GaGe₂Mn₃Ti₃ in P6̄2m | r²SCAN | energy relative to competing phases -23 meV/atom
La23CmCu23AuBi32 in P1 | r2SCAN+rVV10 (remark: with spin-orbit coupling) | energy relative to competing phases 32 meV/atom